DFT results

orthorhombic Pt3Fe (Pmmn)
functional: r²SCAN
site-resolved magnetic moment (Fe): 3.49 μB
experimental value: Pt3Fe (Cu3Au type, Pm-3m): ordered moment 3.3 μB (for Fe, 0 K, saturation moment)

orthorhombic MnCu2Se4 (Imma)
functional: r²SCAN + spin-orbit coupling
m_orb(Mn) for M ∥ a: 0.020 μB